Calculated properties

- Rb<sub>2</sub>Mn<sub>3</sub>S<sub>4</sub> (No. 1): r²SCAN+rVV10 density 3.58 g/cm³, energy above competing phases 24 meV/atom, cohesive energy 4.00 eV/atom [lab value: Rb2Mn3S4 (orthorhombic, Cs2Mn3S4 type, Ibam): density 3.37 g/cm³ (single crystal, pycnometry)]
- Li<sub>5</sub>Cr<sub>2</sub>As<sub>4</sub> (No. 82): DFT-PBE density 3.47 g/cm³, energy above competing phases 110 meV/atom, cohesive energy 2.96 eV/atom, states at Fermi level 0.25 per eV per atom
- GdMgAg<sub>2</sub> (No. 225): DFT-r2SCAN density 7.64 g/cm³, energy above competing phases 3 meV/atom, cohesive energy 3.12 eV/atom, states at Fermi level 0.60 per eV per atom
- Hf (P6/mmm): DFT-r2SCAN density 13.44 g/cm³, energy above competing phases 34 meV/atom, cohesive energy 6.33 eV/atom, states at Fermi level 0.67 per eV per atom [lab value: Hf (P63/mmc): cohesive energy 6.35 eV per atom (sublimation energy); Hf (hcp, P63/mmc): density 13.36 g/cm³]
- copper niobium selenide (Cu<sub>3</sub>NbSe<sub>4</sub>) (No. 121): vdW-DF-cx density 5.95 g/cm³, energy above competing phases 64 meV/atom
- Sr2CrSbO6 (Fm-3m): r²SCAN+U density 6.02 g/cm³, energy above competing phases 8 meV/atom
- Cs<sub>3</sub>Cr<sub>2</sub>Br<sub>9</sub> (No. 160): DFT-PBE density 4.00 g/cm³, energy above competing phases 10 meV/atom, cohesive energy 2.91 eV/atom
- KAlSi<sub>2</sub>S<sub>6</sub> (No. 1): DFT-r2SCAN density 2.25 g/cm³, energy above competing phases -20 meV/atom, cohesive energy 4.23 eV/atom
- ordered K<sub>0.5</sub>Li<sub>0.5</sub>Si (No. 122): DFT-r2SCAN density 1.36 g/cm³, energy above competing phases 73 meV/atom, cohesive energy 3.06 eV/atom
- RbFePdF<sub>6</sub> (No. 129): r²SCAN+U density 4.30 g/cm³, energy above competing phases 23 meV/atom
- Ba<sub>3</sub>Cd<sub>2</sub>O<sub>3</sub>S<sub>2</sub> (No. 160): DFT-r2SCAN density 5.29 g/cm³, energy above competing phases 20 meV/atom, cohesive energy 4.32 eV/atom
- KPd<sub>2</sub>O<sub>3</sub> (No. 166): DFT-r2SCAN density 5.00 g/cm³, energy above competing phases -48 meV/atom, cohesive energy 3.85 eV/atom